Simulation summary

[r2SCAN] NpNi4As2 (P42/mnm): unit cell volume = 198.2 Å³, number of atoms in the cell = 14, volume per atom = 14.16 Å³
[r2SCAN] Hf2Mo2N (P4/nmm): unit cell volume (10 atoms) = 151.5 Å³
[CHGNet 0.3.0 (machine-learned potential)] LiMnAsO4 (Pnma, No. 62) (remark: not the ground state): unit cell volume = 339.8 Å³, number of atoms in the cell = 28
[r2SCAN] Cu5CoGa2S8 (I-4m2, No. 119): unit cell volume (32 atoms) = 577.0 Å³
[PBE+U] V3CrO4F4 (Ama2): unit cell volume = 551.5 Å³, number of formula units Z = 4
[MACE-MPA-0 (machine-learned potential)] Nb2CrB6 (P6/mmm): unit cell volume (Z = 1) = 79.99 Å³
[r2SCAN] Cs2PbCl2Br2 (I4/mmm, No. 139): unit cell volume (Z = 2) = 579.8 Å³
[r2SCAN] Sr2PdGa3 (Pmm2): unit cell volume = 151.2 Å³, number of formula units Z = 1, volume per atom = 25.20 Å³
[rigid-ion Morse (force field)] Sc2TiSiO7 (Cm, No. 8): unit cell volume = 274.6 Å³, number of formula units Z = 2
[r2SCAN] Zr3Te (P42/n, No. 86): unit cell volume = 732.8 Å³, number of formula units Z = 8, volume per atom = 22.90 Å³
[PBE] CaMg3O8 (R-3): unit cell volume (hexagonal axes) = 389.4 Å³, number of atoms in the cell = 36
[r2SCAN] NaAg3Li2Sb2 (P3m1, No. 156): unit cell volume (Z = 1) = 168.8 Å³, volume per atom = 21.10 Å³
[r²SCAN+U] NaCa2Mn2V3O12 (I41/acd, No. 142): unit cell volume (Z = 8) = 1966 Å³
[PBE] TiBiFe2O6 (R3, No. 146): unit cell volume (hexagonal axes, Z = 3) = 353.7 Å³
[PBEsol] KRuSe2 (R3m, No. 160): unit cell volume (hexagonal axes, 12 atoms) = 267.6 Å³
[r²SCAN+rVV10] NaAg3Si2O6 (Pca21): unit cell volume = 626.4 Å³, number of formula units Z = 4, volume per atom = 13.05 Å³
[r2SCAN] Sr2ZrNbO6 (I4/m, No. 87): unit cell volume = 270.9 Å³, number of atoms in the cell = 20
[r²SCAN+rVV10] Tl2PbTe2 (R-3m, No. 166): unit cell volume (hexagonal axes) = 1054 Å³, number of formula units Z = 6
[HSE06] Ta3MoZn2C2 (P3m1, No. 156): unit cell volume (Z = 1) = 112.3 Å³, volume per atom = 14.04 Å³
[r2SCAN] MnAl30SiO48 (P1, No. 1): unit cell volume (Z = 1) = 669.6 Å³
[HSE06] TlHgF3 (Pnma, No. 62): unit cell volume (Z = 4) = 368.4 Å³
[r²SCAN0] Y8OsSi7O28 (Cm, No. 8): unit cell volume (88 atoms) = 1146 Å³, volume per atom = 13.02 Å³
[PBEsol] Pt2Pd3Ge2Si3 (P3m1, No. 156): unit cell volume = 166.1 Å³, number of formula units Z = 1
[HSE06] InNbS4 (P2/c, No. 13): unit cell volume (12 atoms) = 258.0 Å³
[PBEsol] TaNbMo2B4 (Pm, No. 6): unit cell volume = 85.12 Å³, number of formula units Z = 1
[PBE] A15 Nb3Sb: unit cell volume (Z = 2) = 148.4 Å³
[r2SCAN] half-Heusler VFeSb: unit cell volume (Z = 4) = 200.9 Å³
[PBEsol] Ni (Im-3m, No. 229): unit cell volume = 20.93 Å³, number of atoms in the cell = 2
[PET-OMat-S (machine-learned potential)] InGa3P2Sb2 (C2): unit cell volume = 422.3 Å³, number of formula units Z = 2
[TPSS] wurtzite GaP (P63mc, No. 186): unit cell volume = 82.42 Å³, number of formula units Z = 2
[r²SCAN+rVV10] Zr3Cd2B4 (P-3m1, No. 164): unit cell volume (Z = 1) = 126.7 Å³
[r2SCAN] LaPtP (P63/mmc, No. 194): unit cell volume = 254.8 Å³, number of formula units Z = 4, volume per atom = 21.23 Å³